Formula  Symmetry  Case  Method  m*_cond (electrons, HSE06 bands) [mₑ]
ordered Mg0.75Cd0.25O  Cmmm  carriers: electrons  a thermal average over PBEsol's bands (fitted to HSE06's)  0.316
KMgP  P4/nmm  -  a thermal average over PBEsol's bands (fitted to HSE06's)  0.237